Simulation summary

* CrO8Pt3 [P6_3mc, no. 186], absolute temperature 600 K: r²SCAN cutoff frequency for 50% of the phonon heat transport in 100 nm grains 88 1/cm, cutoff frequency for 90% of the phonon heat transport in 100 nm grains 200 1/cm
* GeP2Zr4 [Cmcm, no. 63]: r²SCAN real relative permittivity (n² − k²) at 633 nm 1.1, imaginary part of the dielectric function at 633 nm 15